First-principles data

Task: estimate the r2SCAN result for RbRu2P2 (I4/mmm).
Answer: density 5.41 g/cm^3, energy relative to competing phases -90 meV per atom, cohesive energy per atom 4.76 eV/atom and DOS at E$_F$ 0.44 per eV per atom

Task: estimate the r2SCAN result for LiLa$_2$RuO$_6$ (P4$_2$/n).
Answer: density 6.64 g/cm^3, energy relative to competing phases 14 meV per atom and cohesive energy per atom 5.98 eV/atom

Q: What does r2SCAN give for CaReO$_3$ (Pnma)?
A: The density is 7.78 g/cm^3 and the cohesive energy per atom is 5.94 eV/atom.

Q: What does r2SCAN+rVV10 give for BaSiN2 (Cmce)?
A: The density is 5.33 g/cm^3, the energy relative to competing phases is -134 meV per atom and the cohesive energy per atom is 5.61 eV/atom.

Task: estimate the r2SCAN+rVV10 result for Hf$_7$O$_8$N$_4$ (P-1).
Answer: density 10.54 g/cm^3, energy relative to competing phases 41 meV per atom and cohesive energy per atom 7.79 eV/atom

Task: estimate the PBE result for Na3SbS4 (R3c).
Answer: density 2.75 g/cm^3, energy relative to competing phases 6 meV per atom and cohesive energy per atom 3.04 eV/atom

Task: estimate the r2SCAN+rVV10 result for RbBeP (P6$_3$/mmc).
Answer: density 3.13 g/cm^3 and cohesive energy per atom 3.27 eV/atom

Task: estimate the r2SCAN result for CsRbNa2H4 (Cmc21).
Answer: density 2.35 g/cm^3, energy relative to competing phases 45 meV per atom and cohesive energy per atom 1.84 eV/atom

Task: estimate the r2SCAN+rVV10 result for KMg$_4$As$_3$ (R-3m).
Answer: density 3.02 g/cm^3, energy relative to competing phases 19 meV per atom and cohesive energy per atom 2.96 eV/atom

Q: What does r2SCAN give for Rh$_{14}$B$_5$ (Cm)?
A: The density is 10.94 g/cm^3, the energy relative to competing phases is 45 meV per atom, the cohesive energy per atom is 5.84 eV/atom and the DOS at E$_F$ is 1.08 per eV per atom.

Task: estimate the r2SCAN result for TiBeSi$_2$ (P4/nmm).
Answer: density 3.71 g/cm^3, cohesive energy per atom 4.87 eV/atom and DOS at E$_F$ 0.17 per eV per atom

Experiment gives NdN (Fm-3m) a density of 7.7 g/cm³ (X-ray density).
Q: What does r2SCAN give for neodymium nitride (NdN) (Fm-3m)?
A: The density is 7.65 g/cm^3 and the energy relative to competing phases is -255 meV per atom.

Task: estimate the r2SCAN result for K$_2$P$_4$O$_{11}$ (Fdd2).
Answer: density 2.27 g/cm^3 and cohesive energy per atom 5.04 eV/atom

Experiment gives FeAsO4 (monoclinic, P21/c) a density of 4.32 g/cm³ (single crystal, specific gravity).
Q: What does r2SCAN give for ferric arsenate (FeAsO$_4$) (I4$_1$md)?
A: The density is 5.50 g/cm^3, the energy relative to competing phases is 64 meV per atom and the cohesive energy per atom is 4.54 eV/atom.

Q: What does r2SCAN give for Rb$_3$Ba$_2$BiI$_4$ (P6$_3$/mmc)?
A: The density is 4.17 g/cm^3, the energy relative to competing phases is 17 meV per atom and the cohesive energy per atom is 3.02 eV/atom.

Experimentally, KCN (cubic, Fm-3m) has a density of 1.553 g/cm³ (single crystal, 298 K).
Task: estimate the r2SCAN result for potassium cyanide (KCN) (Imm2).
Answer: density 1.59 g/cm^3, energy relative to competing phases 123 meV per atom and cohesive energy per atom 4.79 eV/atom